First-principles data

GaYK2I6 (R3) | r2SCAN+rVV10 | 5p-projected electron count per I site in the occupied bands 5.4 | barycentre of the filled part of the I 5p band referenced to the valence band edge Ev -1.74 eV
Gd3MgHO5 (Cmc21) | HSE06 | calculated Eg (direct) 5.00 eV | calculated band gap with SOC 4.98 eV
AlFeSm3S7 (P63) | r2SCAN shifted to the HSE06 gap | ordinary refractive index at 589 nm 2.47 | refractive index n in the crystallographic c direction at λ = 589 nm 2.51
TmErO2S (P3m1) | r²SCAN (remark: 4f levels left out) | calculated band gap 3.46 eV
Ca3Sr5N4Se (Cm) | HSE06 | calculated band gap 0.69 eV
Mg5SSe4 (Immm) | GLLB-SC | calculated min. direct gap 3.975 eV
Cs3K2CuSb2 (R-3m) | r2SCAN+rVV10 | Cu quadrupolar coupling constant CQ (absolute value) 48.6 MHz | maximum copper nuclear quadrupole resonance (NQR) frequency 24.3 MHz | zz component of the Sb electric-field-gradient tensor in its principal axis system 1.63 ×10²¹ V/m² | (Vxx − Vyy)/Vzz at the Sb site 0.00 | Sb quadrupolar coupling constant CQ (absolute value) 21.5 MHz | maximum antimony nuclear quadrupole resonance (NQR) frequency 6.44 MHz
ThOHI (R-3m) | rVV10 | softest optical mode frequency at q = 0 (negative if unstable) 47.83 cm⁻¹